C15 HfNi2 (Fd-3m) | r²SCAN | unit-cell volume (Z = 8): 323.4 Å³
GdIr3 (Pm-3m) | r²SCAN | volume of the unit cell (4 atoms): 66.40 Å³
ordered Ba0.5Sr0.5MoO4 (C2/c) | HSE06 | conventional cell volume: 971.5 Å³ | number of atoms in the cell: 48
sulvanite-type copper tantalum telluride | PET-OMat-S+D3(BJ) (machine-learned potential) | cell volume V: 196.5 Å³ | number of formula units Z: 1
Zr3SSeTe4 (P3m1) | rVV10 | unit cell volume (Z = 1): 262.0 Å³
LaLuCu2O2S2 (P4mm) | r²SCAN | unit cell volume (Z = 1): 125.8 Å³ | volume per atom: 15.72 Å³
fluorite-type LaH2 (Fm-3m) | r2SCAN+SOC | cell volume V: 181.8 Å³ | number of atoms in the cell: 12
HfNiSi3 (Cmmm) | r²SCAN | unit cell volume (20 atoms): 293.8 Å³
hafnium dichloride (R3m) | HSE06+D3 | unit cell volume (hexagonal axes): 179.3 Å³ | number of formula units Z: 3
LaN2 (C2/c) | r²SCAN | volume of the conventional unit cell: 176.0 Å³ | number of formula units Z: 4
cesium tantalate (P21/c) | r2SCAN+rVV10 | unit-cell volume (40 atoms): 743.2 Å³ | volume per atom: 18.58 Å³
chalcopyrite copper indium diselenide | PET-OMAD-S (machine-learned potential) | cell volume: 385.5 Å³ | number of formula units Z: 4